Compound & Symmetry & System & Theory & Remark & Result \\
\hline
trigonal In$_{2}$CF$_{2}$ & No. 164 & - & PBEsol & - & elastic stiffness constant C$_{44}$ 61.21 GPa; ν$_{VRH}$ 0.322; longitudinal sound speed in the polycrystalline material 4.951 km s⁻¹; transverse elastic wave velocity in the polycrystal 2.538 km s⁻¹; Debye temperature Θ$_{D}$ from the average sound velocity 359.0 K \\
monoclinic La$_{3}$C$_{3}$Cl$_{2}$ & No. 14 & - & r2SCAN & - & C$_{44}$ 27.3 GPa; C$_{55}$ 19.6 GPa; C$_{66}$ 19.4 GPa; C$_{15}$ -10.0 GPa; C$_{25}$ -10.1 GPa; C$_{35}$ -4.6 GPa \\
8H-ZnS & No. 186 & electrons as charge carriers & r2SCAN+SOC & - & thermoelectric power at 600 K and a carrier density of 1e+18 cm⁻³ -379 μV K⁻¹; thermoelectric power at 600 K and a carrier density of 1e+19 cm⁻³ -195 μV K⁻¹ \\
cubic GaAs(110)/orthorhombic AlGaN$_{2}$(100) [wurtzite (11-20)] & - & - & r2SCAN+rVV10 & - & work of separation W$_{sep}$ 1.16 J m⁻²; minimum distance across the interface d$_{min}$ 1.93 Å; interface dipole potential 0.05 eV \\
(ZnO)$_{0.4}$(SnO$_{2}$)$_{0.344}$(In$_{2}$O$_{3}$)$_{0.111}$(WO$_{3}$)$_{0.144}$ glass & - & - & r2SCAN+rVV10 & a learned potential made the glass & material density 6.53 g/cm3 \\
tetragonal Ta$_{4}$Nb$_{4}$Ru & No. 139 & - & PBEsol+SOC & - & plasma frequency 5.6 eV; root-mean-square Fermi velocity 0.46 ×10⁶ m/s; DOS at E$_{F}$ summed over both spin channels 0.96 per eV per atom; Eliashberg coupling constant λ 0.61; transport electron-phonon coupling constant 0.58; median phonon energy weighted by α_tr²F(ω)/ω 19 meV \\
CoAl deposited on β-Ga$_{2}$O$_{3}$(010) & - & - & r2SCAN with HSE06 band edges & this method failed its lab check & n-type barrier height 0.21 eV; p-type barrier height 3.98 eV \\
MgRhSn4 & I4/mcm & - & r2SCAN & - & principal component of the electric field gradient at the magnesium site -1.62 ×10²¹ V/m²; η$_{Q}$(Mg) 0.00; magnitude of the Mg quadrupole coupling constant 7.78 MHz; highest nuclear quadrupole resonance frequency of magnesium 2.34 MHz; principal component of the electric field gradient at the rhodium site -2.47 ×10²¹ V/m²; η$_{Q}$(Rh) 0.00 \\
triclinic LiCd$_{4}$Ge$_{5}$O$_{14}$(OH) & No. 2 & - & r2SCAN & - & C$_{45}$ -1.7 GPa; C$_{46}$ -2.6 GPa; C$_{56}$ 4.2 GPa \\
NaNCO & R3m & at 7.5 GPa & HSE06@PBE & - & computed E$_{gap}$ 6.16 eV \\
orthorhombic Pd$_{6}$Zn$_{5}$In & No. 65 & - & r2SCAN & - & Drude plasma frequency 6.83 eV; root-mean-square Fermi velocity 10.7 ×10⁵ m/s; figure of merit ρ$_{0λ}$ 12.0 ×10⁻¹⁶ Ω m²; ħω_p,min 5.96 eV; plasma frequency along the direction where it is highest 8.26 eV; product of resistivity and electron mean free path along the most favourable axis 8.66 ×10⁻¹⁶ Ω m² \\
Cu2CdGeTe3Se & Cm & - & HSE06 with spin-orbit coupling & - & computed E$_{gap}$ 0.48 eV \\
rhombohedral Ta$_{2}$GaSe$_{2}$ & No. 166 & - & r2SCAN+D3(BJ) & - & formation energy from the elements -0.47 eV/atom \\
Pr2(C2O4)(HPO3)2·4H2O & P-1 & - & r2SCAN & 4f levels left out & band gap pressure coefficient 8.2 meV/GPa; computed band gap volume deformation potential -0.25 eV; computed rate of change of the minimum vertical gap with the natural logarithm of volume 0.26 eV; K 30.5 GPa \\
hexagonal Nd$_{5}$Ge$_{3}$C & No. 193 & - & r2SCAN & - & color coordinate L* 72; CIELAB red-green coordinate a* -1; b* coordinate in CIELAB colour space 4; C* 4 \\
tetragonal CuCd$_{2}$GaSe$_{4}$ & No. 121 & - & r2SCAN+rVV10 & - & phonon free energy F$_{ph}$(50 K) 25 meV/atom; phonon free energy F$_{ph}$(100 K) 19 meV/atom; phonon free energy F$_{ph}$(200 K) -6 meV/atom; phonon free energy F$_{ph}$(298 K) -42 meV/atom; phonon free energy F$_{ph}$(600 K) -196 meV/atom; phonon free energy F$_{ph}$(1000 K) -460 meV/atom \\